rhombohedral ThOHCl (R-3m, #166), free-standing 2D crystal, 2L by MACE-MPA-0+D3(BJ) (machine-learned potential) -> cleavage energy 0.39 J/m2
InBiS (C2/m), sheet, 3 layers by rVV10 -> cleavage energy 0.44 J/m2
trigonal CrSCl (P3m1, #156), free-standing 2D crystal, 2L by r²SCAN+rVV10 -> cleavage energy 0.31 J/m2
monoclinic CdSbO2F (P2_1/m, #11), free-standing 2D crystal, 1L nanosheet by r²SCAN+D4 -> cleavage energy 1.07 J/m2
SnPt3S4Se4 (Cm), sheet, 1 layer by PET-OMat-S+D3(BJ) (machine-learned potential) -> cleavage energy 0.46 J/m2
tetragonal PbFI (P4/nmm, #129), free-standing 2D crystal, 2L by r²SCAN+rVV10 -> cleavage energy 0.25 J/m2
rhombohedral SrS2O6 (R3, #146), free-standing 2D crystal, 2L by SevenNet-0+D3(BJ) (machine-learned potential) -> cleavage energy 0.11 J/m2
rhombohedral scandium indium selenide ScIn2Se4 (R-3m, #166), free-standing 2D crystal, 1L nanosheet by r²SCAN+D3(BJ) -> cleavage energy 0.29 J/m2
trigonal Li2TeCl6 (P-31m, #162), free-standing 2D crystal, 1L nanosheet by r²SCAN+D3(BJ)-ATM -> cleavage energy 0.15 J/m2
rhombohedral InGe6Te8 (R-3, #148), free-standing 2D crystal, 2L by rev-vdW-DF2 -> cleavage energy 0.41 J/m2
rhombohedral Y2GeCl2 (R-3m, #166), free-standing 2D crystal, 3L by SevenNet-0+D3(BJ) (machine-learned potential) -> cleavage energy 0.29 J/m2
WSnS4 (C2/m), sheet, 4 layers by rev-vdW-DF2 (remark: doubtful) -> cleavage energy 0.32 J/m2